When rhombohedral SnRh₄Mg₃ [R3̄m, #166] is calculated with r2SCAN, the energy above hull is 0.0 meV/atom, the cohesive energy is 4.39 eV/atom, the states at Fermi level is 0.32 per eV per atom, the unenhanced Sommerfeld coefficient is 6.00 mJ/(mol K²), the density is 8.27 g/cm³ and the formation energy with spin-orbit coupling is -0.615 eV/atom.

We ran PBEsol+DMFT on tetragonal SnNi₂Hf₂ [P4₂/mnm, #136] and found that its electronic heat capacity coefficient γ is 5.810 mJ/(mol K²).

When tetragonal FeLaGe₃ [I4mm, #107] is calculated with r2SCAN, the vibrational entropy (50 K) is 19.0 J/(mol K), the vibrational entropy (100 K) is 62.5 J/(mol K), the vibrational entropy (200 K) is 131.5 J/(mol K), the vibrational entropy (298 K) is 177.5 J/(mol K), the vibrational entropy (600 K) is 262.5 J/(mol K) and the vibrational entropy (1000 K) is 325.5 J/(mol K).

When tetragonal Al₃Rh₂Ru [P4/mmm, #123] is calculated with r2SCAN, the energy above hull is 11 meV/atom, the cohesive energy is 5.71 eV/atom, the states at Fermi level is 0.26 per eV per atom, the unenhanced Sommerfeld coefficient is 3.72 mJ/(mol K²) and the density is 8.13 g/cm³.

We ran r2SCAN on monoclinic Pt₅Rh₅Fe₂ [C2/m, #12] and found that its energy above hull is 27 meV/atom, its cohesive energy is 5.57 eV/atom, its states at Fermi level is 0.88 per eV per atom, its unenhanced Sommerfeld coefficient is 25.0 mJ/(mol K²), its density is 15.58 g/cm³ and its formation energy with spin-orbit coupling is -0.159 eV/atom.

We ran PBEsol on otavite (CdCO₃) (pressurized to 3 GPa) and found that its lowest optical phonon at the zone centre (negative if imaginary) is 76.20 cm⁻¹, its mean linear thermal expansion coefficient at 300 K is 6.528 10⁻⁶/K, its mean Grüneisen parameter at 300 K is 0.883, its heat capacity at constant pressure at 300 K is 80.90 J/(mol K) and its entropy at 298.15 K is 95.90 J/(mol K). Experimentally, CdCO3 (R-3c) at ambient pressure has a linear thermal expansion coefficient of 19 10⁻⁶/K (along c), a heat capacity of 82 J/(mol K) (298 K) and a standard entropy of 25.2 cal/(mol K) (298 K).

We ran PBEsol+DMFT on TiCoNi2Ge2 [P4mm] (on the lattice of TiPdNi2Ge2) and found that its electronic heat capacity coefficient γ is 38.076 mJ/(mol K²).

We ran a learned potential, harmonic, at constant volume, without any electrons' part, on a structure that the potential relaxed and DFT didn't on Aurivillius-phase Ta₂Bi₂SrO₉ [Cmc2₁, #36] and found that its harmonic heat capacity at 298 K by a learned potential is 279 J/(mol K). In experiments on Ta2Bi2SrO9 (Cmc21), the heat capacity is 286.6 J/(mol K) (298.15 K).